Simulation summary

## Tl2SnO3 (Pnma)
DFT (r2SCAN) results
6s orbital population per Tl atom (occupied states): 1.6
occupied Tl 6s band center relative to the valence band maximum: -3.76 eV
6p orbital population per Tl atom (occupied states): 0.9
occupied Tl 6p band center relative to the valence band maximum: -3.23 eV
5s orbital population per Sn atom (occupied states): 0.7
occupied Sn 5s band center relative to the valence band maximum: -6.95 eV